Simulation summary

compound	space group	system	method	dopant donor level below the conduction-band bottom, by HSE06 [eV]	defect's deepest level by HSE06, from the nearer band edge [eV]
O6 Pa2 Sr1	P-31m	point defect F_{O}	the study of a defect in HSE06 (on r2SCAN's structures)	0.43	0.43